DFT results

Compound	Space group	Case	Theory	Remark	E_surf [J m⁻²]
Co3SiTa2 (0001) surface	P63/mmc	-	DFT (r2SCAN)	-	2.74
anti-CdCl2-type Cs2O (10-17) surface	-	-	DFT (r2SCAN)	-	0.11
Al2BRe3 (221) surface	P4132	-	DFT (r2SCAN)	perhaps lowered by a distortion	2.00
As3Pd4Sr2 (100) surface	I-4m2	6.4 Å film	DFT (PBEsol)	-	1.12